Calculated properties

Ca3Pt3Si (C2/m, no. 12) by r2SCAN meta-GGA → spectral reflectance R(λ) at 450 nm 44 %, spectral reflectance R(λ) at 550 nm 47 %, spectral reflectance R(λ) at 633 nm 51 %, spectral reflectance R(λ) at 650 nm 52 %
Sc2MnAg (P4/mmm, no. 123) by r2SCAN meta-GGA → spectral reflectance R(λ) at 450 nm 36 %, spectral reflectance R(λ) at 550 nm 41 %, spectral reflectance R(λ) at 633 nm 49 %, spectral reflectance R(λ) at 650 nm 49 %
Mg7Ga3 (C2/m, no. 12) by r2SCAN meta-GGA → spectral reflectance R(λ) at 450 nm 81 %, spectral reflectance R(λ) at 550 nm 80 %, spectral reflectance R(λ) at 633 nm 78 %, spectral reflectance R(λ) at 650 nm 77 %
Mg2Pd2Si (C2/c) by r2SCAN meta-GGA → spectral reflectance R(λ) at 450 nm 54 %, spectral reflectance R(λ) at 550 nm 60 %, spectral reflectance R(λ) at 633 nm 61 %, spectral reflectance R(λ) at 650 nm 61 %
Ca2YPt9 (R-3m, no. 166) by r2SCAN meta-GGA → spectral reflectance R(λ) at 450 nm 55 %, spectral reflectance R(λ) at 550 nm 62 %, spectral reflectance R(λ) at 633 nm 63 %, spectral reflectance R(λ) at 650 nm 64 %
Pt9Cu2Ag (P4/mmm, no. 123) by r2SCAN meta-GGA → spectral reflectance R(λ) at 450 nm 68 %, spectral reflectance R(λ) at 550 nm 73 %, spectral reflectance R(λ) at 633 nm 74 %, spectral reflectance R(λ) at 650 nm 74 %
ScMgPt (Pnma, no. 62) by r2SCAN meta-GGA → spectral reflectance R(λ) at 450 nm 51 %, spectral reflectance R(λ) at 550 nm 58 %, spectral reflectance R(λ) at 633 nm 61 %, spectral reflectance R(λ) at 650 nm 62 %
La4GeTeSe2 (P2/m, no. 10) by r²SCAN+rVV10 → spectral reflectance R(λ) at 450 nm 26 %, spectral reflectance R(λ) at 550 nm 26 %, spectral reflectance R(λ) at 633 nm 28 %, spectral reflectance R(λ) at 650 nm 29 %
La3Pt4Au2 (C2/m) by r2SCAN meta-GGA → spectral reflectance R(λ) at 450 nm 48 %, spectral reflectance R(λ) at 550 nm 48 %, spectral reflectance R(λ) at 633 nm 46 %, spectral reflectance R(λ) at 650 nm 46 %
Sc8Ru2Au (Imm2) by r2SCAN meta-GGA → spectral reflectance R(λ) at 450 nm 48 %, spectral reflectance R(λ) at 550 nm 50 %, spectral reflectance R(λ) at 633 nm 51 %, spectral reflectance R(λ) at 650 nm 52 %
La2Mg4NiIr (Amm2, no. 38) by r2SCAN meta-GGA → spectral reflectance R(λ) at 450 nm 54 %, spectral reflectance R(λ) at 550 nm 56 %, spectral reflectance R(λ) at 633 nm 56 %, spectral reflectance R(λ) at 650 nm 55 %
HfCoCu (Cmcm, no. 63) by r2SCAN meta-GGA → spectral reflectance R(λ) at 450 nm 61 %, spectral reflectance R(λ) at 550 nm 59 %, spectral reflectance R(λ) at 633 nm 56 %, spectral reflectance R(λ) at 650 nm 57 %
Ni8RhS8 (Fm-3m, no. 225) by r2SCAN meta-GGA → spectral reflectance R(λ) at 450 nm 51 %, spectral reflectance R(λ) at 550 nm 57 %, spectral reflectance R(λ) at 633 nm 55 %, spectral reflectance R(λ) at 650 nm 54 %
BaPdInSi2 (I4mm) by r2SCAN meta-GGA → spectral reflectance R(λ) at 450 nm 46 %, spectral reflectance R(λ) at 550 nm 50 %, spectral reflectance R(λ) at 633 nm 55 %, spectral reflectance R(λ) at 650 nm 58 %
Ti6Sn2N (Fm-3m, no. 225) by r2SCAN meta-GGA → spectral reflectance R(λ) at 450 nm 48 %, spectral reflectance R(λ) at 550 nm 51 %, spectral reflectance R(λ) at 633 nm 54 %, spectral reflectance R(λ) at 650 nm 54 %
Rb2PtI5 (Cmmm) by r²SCAN+rVV10 → spectral reflectance R(λ) at 450 nm 10 %, spectral reflectance R(λ) at 550 nm 20 %, spectral reflectance R(λ) at 633 nm 27 %, spectral reflectance R(λ) at 650 nm 32 %
AuSnTe (Pca2_1, no. 29) by r²SCAN+rVV10 → spectral reflectance R(λ) at 450 nm 57 %, spectral reflectance R(λ) at 550 nm 56 %, spectral reflectance R(λ) at 633 nm 57 %, spectral reflectance R(λ) at 650 nm 57 %
SrIrAl4 (Cmcm, no. 63) by r2SCAN meta-GGA → spectral reflectance R(λ) at 450 nm 55 %, spectral reflectance R(λ) at 550 nm 57 %, spectral reflectance R(λ) at 633 nm 64 %, spectral reflectance R(λ) at 650 nm 65 %
Y3SnSe2 (Immm, no. 71) by r²SCAN+rVV10 → spectral reflectance R(λ) at 450 nm 37 %, spectral reflectance R(λ) at 550 nm 35 %, spectral reflectance R(λ) at 633 nm 34 %, spectral reflectance R(λ) at 650 nm 33 %
ZrPt2Au (I-4m2, no. 119) by r2SCAN meta-GGA → spectral reflectance R(λ) at 450 nm 52 %, spectral reflectance R(λ) at 550 nm 52 %, spectral reflectance R(λ) at 633 nm 48 %, spectral reflectance R(λ) at 650 nm 48 %
LaZr4S8 (R-3m, no. 166) by r2SCAN meta-GGA → spectral reflectance R(λ) at 450 nm 40 %, spectral reflectance R(λ) at 550 nm 25 %, spectral reflectance R(λ) at 633 nm 17 %, spectral reflectance R(λ) at 650 nm 16 %
Ta4CuGe (P4/mcc, no. 124) by r2SCAN meta-GGA → spectral reflectance R(λ) at 450 nm 52 %, spectral reflectance R(λ) at 550 nm 54 %, spectral reflectance R(λ) at 633 nm 53 %, spectral reflectance R(λ) at 650 nm 53 %
CaMgNi3B (P6/mmm, no. 191) by r2SCAN meta-GGA → spectral reflectance R(λ) at 450 nm 49 %, spectral reflectance R(λ) at 550 nm 56 %, spectral reflectance R(λ) at 633 nm 58 %, spectral reflectance R(λ) at 650 nm 58 %
La6Ga5Al (Immm, no. 71) by r2SCAN meta-GGA → spectral reflectance R(λ) at 450 nm 63 %, spectral reflectance R(λ) at 550 nm 64 %, spectral reflectance R(λ) at 633 nm 58 %, spectral reflectance R(λ) at 650 nm 59 %
YZr2Ga (Cmcm, no. 63) by r2SCAN meta-GGA → spectral reflectance R(λ) at 450 nm 52 %, spectral reflectance R(λ) at 550 nm 47 %, spectral reflectance R(λ) at 633 nm 55 %, spectral reflectance R(λ) at 650 nm 57 %
Ti4Bi2P (I4/mcm) by r2SCAN meta-GGA → spectral reflectance R(λ) at 450 nm 45 %, spectral reflectance R(λ) at 550 nm 50 %, spectral reflectance R(λ) at 633 nm 54 %, spectral reflectance R(λ) at 650 nm 55 %
Cu2AgAu (P4/mmm, no. 123) by r2SCAN meta-GGA → spectral reflectance R(λ) at 450 nm 52 %, spectral reflectance R(λ) at 550 nm 66 %, spectral reflectance R(λ) at 633 nm 80 %, spectral reflectance R(λ) at 650 nm 83 %
Sr2Ir3As4 (Fmmm) by r2SCAN meta-GGA → spectral reflectance R(λ) at 450 nm 47 %, spectral reflectance R(λ) at 550 nm 43 %, spectral reflectance R(λ) at 633 nm 43 %, spectral reflectance R(λ) at 650 nm 42 %
AlTi3N4 (Pm-3m) by r2SCAN meta-GGA → spectral reflectance R(λ) at 450 nm 14 %, spectral reflectance R(λ) at 550 nm 43 %, spectral reflectance R(λ) at 633 nm 76 %, spectral reflectance R(λ) at 650 nm 80 %
BaAl3 (P63/mmc) by r2SCAN meta-GGA → spectral reflectance R(λ) at 450 nm 55 %, spectral reflectance R(λ) at 550 nm 54 %, spectral reflectance R(λ) at 633 nm 57 %, spectral reflectance R(λ) at 650 nm 57 %
AgCuS4 (P2/c, no. 13) by r2SCAN meta-GGA → spectral reflectance R(λ) at 450 nm 21 %, spectral reflectance R(λ) at 550 nm 18 %, spectral reflectance R(λ) at 633 nm 36 %, spectral reflectance R(λ) at 650 nm 38 %
YbPdZn (Pnma, no. 62) by r2SCAN meta-GGA → spectral reflectance R(λ) at 450 nm 58 %, spectral reflectance R(λ) at 550 nm 61 %, spectral reflectance R(λ) at 633 nm 61 %, spectral reflectance R(λ) at 650 nm 61 %